DFT results

We ran rVV10 on Mn3PtS8 in R-3m and found that its lowest optical-branch frequency at the BZ center (negative for an imaginary mode) is 99.65 cm-1. We ran HSE on As1 Ba1 Cd1 H1 in P4/nmm and found that its lowest optical-branch frequency at the BZ center (negative for an imaginary mode) is 58.54 cm-1. When Si4C3Ge in Pmm2 (at 3 GPa) is calculated with SevenNet-0 (machine-learned potential), the lowest optical-branch frequency at the BZ center (negative for an imaginary mode) is 110.7 cm-1. We ran rVV10 on 1T-tantalum(IV) sulfide in P-3m1 (biaxially strained by -1.2% in the (0001) plane) and found that its lowest optical-branch frequency at the BZ center (negative for an imaginary mode) is 211.4 cm-1. When Heusler MnCo2Si in Fm-3m (+0.5% biaxial strain in the (001) plane) is calculated with PET-OMat-S (machine-learned potential), the lowest optical-branch frequency at the BZ center (negative for an imaginary mode) is 237.9 cm-1. We ran SevenNet-0 (machine-learned potential) on W3Hg in Pm-3n and found that its lowest optical-branch frequency at the BZ center (negative for an imaginary mode) is 20.48 cm-1. We ran r²SCAN on Pb1 Se5 Sn4 in C2/m and found that its lowest optical-branch frequency at the BZ center (negative for an imaginary mode) is -47.28 cm-1. When Nb4N5 in I4/m is calculated with PET-MAD-S 1.6 (machine-learned potential), the lowest optical-branch frequency at the BZ center (negative for an imaginary mode) is 123.4 cm-1. When W4VN5 in P-6m2 is calculated with MACE-MPA-0 (machine-learned potential), the lowest optical-branch frequency at the BZ center (negative for an imaginary mode) is 68.41 cm-1. We ran PET-OMAD-S (machine-learned potential) on Au2 Cd1 S4 Sn1 in I-42m and found that its lowest optical-branch frequency at the BZ center (negative for an imaginary mode) is -35.02 cm-1. We ran r²SCAN on As1 Bi1 Ge2 Te5 in Cm and found that its lowest optical-branch frequency at the BZ center (negative for an imaginary mode) is -63.72 cm-1. When As3 Ga7 N1 P3 in R3m is calculated with PET-OMat-S+D3(BJ) (machine-learned potential), the lowest optical-branch frequency at the BZ center (negative for an imaginary mode) is 36.33 cm-1.